Computed values

Crystal & Space group & System & Functional & Result \\
\hline
LaTi0.375Ga0.625O3 & Pnma & random alloy & r²SCAN+U & mean sizes of spin moments in atomic spheres (Ti) 0.65 μB \\
Co0.75Zn0.25PtF6 & R-3 & random alloy & r²SCAN+U & mean sizes of spin moments in atomic spheres (Co) 2.64 μB \\
La$_{1.75}$Gd$_{0.25}$O$_3$ & P$\bar{3}$m1 & random alloy & r2SCAN & mean sizes of spin moments in atomic spheres (Gd) 6.85 μB \\
Ta$_2$V$_{0.5}$Cr$_{0.5}$O$_6$ & P4$_2$/mnm & random alloy & r²SCAN+U & mean sizes of spin moments in atomic spheres (Cr) 3.07 μB; mean sizes of spin moments in atomic spheres (V) 2.15 μB \\
Co$_{0.5}$Cr$_{0.5}$Si & P2$_1$3 & random alloy & r2SCAN & mean sizes of spin moments in atomic spheres (Cr) 1.29 μB; mean sizes of spin moments in atomic spheres (Co) 0.49 μB \\